{"formula": "Sr2NbO3N", "sg": "Cmcm", "case": "conduction electrons", "xc": "HSE06+SOC", "maximum PF/τ at 300 K [×10¹⁰ W/(m K² s)]": 9.6, "maximum PF/τ at 600 K [×10¹⁰ W/(m K² s)]": 18, "maximum PF/τ at 900 K [×10¹⁰ W/(m K² s)]": 27}
{"formula": "arsenopyrite-type RhSb2", "case": "conduction electrons", "xc": "r2SCAN+SOC", "remark": "The undoped crystal's own electrons and holes change the coefficient by 10 μV/K or more up to 10¹⁹ per cm³ at 300 K, up to 10²⁰ at 600 K and up to 10²⁰ at 900 K, and the second set's often at heavier doping and lower temperature too. Those values hang on the gap, and on giving electrons and holes the same relaxation time. HSE06 gives these bands a gap of 0.14 eV", "maximum PF/τ at 300 K with a Seebeck coefficient of at least 100 μV/K in magnitude [×10¹⁰ W/(m K² s)]": 29}
{"formula": "Si2BP", "sg": "I-42d", "case": "hole transport", "xc": "HSE06+SOC", "maximum PF/τ at 300 K with a Seebeck coefficient of at least 100 μV/K in magnitude [×10¹⁰ W/(m K² s)]": 13}
{"formula": "ScF3", "sg": "Pm-3m", "case": "electrons", "xc": "r2SCAN+SOC", "maximum PF/τ at 300 K [×10¹⁰ W/(m K² s)]": 40, "maximum PF/τ at 600 K [×10¹⁰ W/(m K² s)]": 73, "maximum PF/τ at 900 K [×10¹⁰ W/(m K² s)]": 94}
{"formula": "Cs2H6TeO6Cl2", "sg": "P21/c", "case": "hole transport", "xc": "HSE06+SOC", "remark": "The holes are so heavy that they may hop rather than move in bands, which the calculation assumes", "maximum PF/τ at 300 K [×10¹⁰ W/(m K² s)]": 4.5, "maximum PF/τ at 600 K [×10¹⁰ W/(m K² s)]": 3.7, "maximum PF/τ at 900 K [×10¹⁰ W/(m K² s)]": 3.2}
{"formula": "Sr4Mg3F14", "sg": "P-62m", "case": "hole transport", "xc": "HSE06+SOC", "remark": "The holes are so heavy that they may hop rather than move in bands, which the calculation assumes", "maximum PF/τ at 300 K [×10¹⁰ W/(m K² s)]": 6.0, "maximum PF/τ at 600 K [×10¹⁰ W/(m K² s)]": 7.3, "maximum PF/τ at 900 K [×10¹⁰ W/(m K² s)]": 7.4}
{"formula": "NH4CsF2", "sg": "Pnma", "case": "conduction electrons", "xc": "HSE06+SOC", "maximum PF/τ at 300 K [×10¹⁰ W/(m K² s)]": 2.9, "maximum PF/τ at 600 K [×10¹⁰ W/(m K² s)]": 8.5, "maximum PF/τ at 900 K [×10¹⁰ W/(m K² s)]": 15}
{"formula": "Ta2O5", "sg": "C2/m", "case": "hole transport", "xc": "HSE06+SOC", "maximum PF/τ at 300 K [×10¹⁰ W/(m K² s)]": 11, "maximum PF/τ at 600 K [×10¹⁰ W/(m K² s)]": 30, "maximum PF/τ at 900 K [×10¹⁰ W/(m K² s)]": 46}
{"formula": "InF3", "sg": "R-3c", "case": "holes", "xc": "r2SCAN+SOC", "remark": "The holes are so heavy that they may hop rather than move in bands, which the calculation assumes", "maximum PF/τ at 300 K [×10¹⁰ W/(m K² s)]": 20, "maximum PF/τ at 600 K [×10¹⁰ W/(m K² s)]": 21, "maximum PF/τ at 900 K [×10¹⁰ W/(m K² s)]": 19}
{"formula": "Nb2O3", "sg": "C2/c", "case": "hole transport", "xc": "HSE06+SOC", "maximum PF/τ at 300 K [×10¹⁰ W/(m K² s)]": 0.0079, "maximum PF/τ at 600 K [×10¹⁰ W/(m K² s)]": 0.0011, "maximum PF/τ at 900 K [×10¹⁰ W/(m K² s)]": 0.017}
{"formula": "Li2B4O7", "sg": "I41cd", "case": "hole transport", "xc": "r2SCAN+SOC", "remark": "The holes are so heavy that they may hop rather than move in bands, which the calculation assumes", "maximum PF/τ at 300 K [×10¹⁰ W/(m K² s)]": 8.8, "maximum PF/τ at 600 K [×10¹⁰ W/(m K² s)]": 7.2, "maximum PF/τ at 900 K [×10¹⁰ W/(m K² s)]": 5.8}
{"formula": "rhombohedral CdTiO3", "case": "conduction electrons", "xc": "r2SCAN+SOC", "maximum PF/τ at 300 K [×10¹⁰ W/(m K² s)]": 23, "maximum PF/τ at 600 K [×10¹⁰ W/(m K² s)]": 38, "maximum PF/τ at 900 K [×10¹⁰ W/(m K² s)]": 42}
{"formula": "ZnSnAs2", "sg": "R3m", "case": "hole transport", "xc": "HSE06+SOC", "maximum PF/τ at 300 K [×10¹⁰ W/(m K² s)]": 5.4, "maximum PF/τ at 600 K [×10¹⁰ W/(m K² s)]": 16, "maximum PF/τ at 900 K [×10¹⁰ W/(m K² s)]": 30}
{"formula": "Ba3P4", "sg": "Fdd2", "case": "conduction electrons", "xc": "r2SCAN+SOC", "remark": "The undoped crystal's own electrons and holes change the coefficient by 10 μV/K or more up to 10¹⁸ per cm³ at 600 K and up to 10¹⁹ at 900 K, and the second set's often at heavier doping and lower temperature too. Those values hang on the gap, and on giving electrons and holes the same relaxation time. r2SCAN usually makes a gap too narrow. HSE06 gives these bands a gap of 1.09 eV", "maximum PF/τ at 300 K with a Seebeck coefficient of at least 100 μV/K in magnitude [×10¹⁰ W/(m K² s)]": 7.2}
{"formula": "CsYCdSe3", "sg": "Cmcm", "case": "hole transport", "xc": "HSE06+SOC", "maximum PF/τ at 300 K [×10¹⁰ W/(m K² s)]": 6.0, "maximum PF/τ at 600 K [×10¹⁰ W/(m K² s)]": 14, "maximum PF/τ at 900 K [×10¹⁰ W/(m K² s)]": 20}
{"formula": "BaGe2O5", "sg": "Cmce", "case": "conduction electrons", "xc": "r2SCAN+SOC", "maximum PF/τ at 300 K [×10¹⁰ W/(m K² s)]": 2.4, "maximum PF/τ at 600 K [×10¹⁰ W/(m K² s)]": 7.1, "maximum PF/τ at 900 K [×10¹⁰ W/(m K² s)]": 12}
{"formula": "Ag2BeSnSe4", "sg": "I-42m", "case": "conduction electrons", "xc": "r2SCAN+SOC", "remark": "The undoped crystal's own electrons and holes change the coefficient by 10 μV/K or more up to 10¹⁹ per cm³ at 600 K and up to 10¹⁹ at 900 K, and the second set's often at heavier doping and lower temperature too. Those values hang on the gap, and on giving electrons and holes the same relaxation time. r2SCAN usually makes a gap too narrow. HSE06 gives these bands a gap of 0.64 eV", "maximum PF/τ at 300 K [×10¹⁰ W/(m K² s)]": 4.8, "maximum PF/τ at 600 K [×10¹⁰ W/(m K² s)]": 15, "maximum PF/τ at 900 K [×10¹⁰ W/(m K² s)]": 27}
{"formula": "Li5NCl2", "sg": "R-3m", "case": "electrons", "xc": "HSE06+SOC", "maximum PF/τ at 300 K [×10¹⁰ W/(m K² s)]": 10, "maximum PF/τ at 600 K [×10¹⁰ W/(m K² s)]": 31, "maximum PF/τ at 900 K [×10¹⁰ W/(m K² s)]": 55}
{"formula": "BaSrZr2O6", "sg": "Cmmm", "case": "hole transport", "xc": "HSE06+SOC", "maximum PF/τ at 300 K [×10¹⁰ W/(m K² s)]": 22, "maximum PF/τ at 600 K [×10¹⁰ W/(m K² s)]": 51, "maximum PF/τ at 900 K [×10¹⁰ W/(m K² s)]": 71}
{"formula": "Al2TeS2", "sg": "I41md", "case": "conduction electrons", "xc": "r2SCAN+SOC", "maximum PF/τ at 300 K [×10¹⁰ W/(m K² s)]": 20, "maximum PF/τ at 600 K [×10¹⁰ W/(m K² s)]": 42, "maximum PF/τ at 900 K [×10¹⁰ W/(m K² s)]": 54}
{"formula": "K2PbCr2O8", "sg": "R-3m", "case": "conduction electrons", "xc": "r2SCAN+SOC", "maximum PF/τ at 300 K [×10¹⁰ W/(m K² s)]": 8.1, "maximum PF/τ at 600 K [×10¹⁰ W/(m K² s)]": 15, "maximum PF/τ at 900 K [×10¹⁰ W/(m K² s)]": 22}
{"formula": "ZnIn2Te4", "sg": "P-42m", "case": "holes", "xc": "r2SCAN+SOC", "remark": "The undoped crystal's own electrons and holes change the coefficient by 10 μV/K or more up to 10¹⁸ per cm³ at 900 K, and the second set's often at heavier doping and lower temperature too. Those values hang on the gap, and on giving electrons and holes the same relaxation time. r2SCAN usually makes a gap too narrow. HSE06 gives these bands a gap of 1.23 eV", "maximum PF/τ at 300 K [×10¹⁰ W/(m K² s)]": 6.1, "maximum PF/τ at 600 K [×10¹⁰ W/(m K² s)]": 22, "maximum PF/τ at 900 K [×10¹⁰ W/(m K² s)]": 42}
{"formula": "Al2O3", "sg": "C2/m", "case": "conduction electrons", "xc": "HSE06+SOC", "maximum PF/τ at 300 K [×10¹⁰ W/(m K² s)]": 2.7, "maximum PF/τ at 600 K [×10¹⁰ W/(m K² s)]": 7.6, "maximum PF/τ at 900 K [×10¹⁰ W/(m K² s)]": 14}
{"formula": "Ag2GeS3", "sg": "Cc", "case": "conduction electrons", "xc": "HSE06+SOC", "maximum PF/τ at 300 K [×10¹⁰ W/(m K² s)]": 1.8, "maximum PF/τ at 600 K [×10¹⁰ W/(m K² s)]": 4.7, "maximum PF/τ at 900 K [×10¹⁰ W/(m K² s)]": 8.3}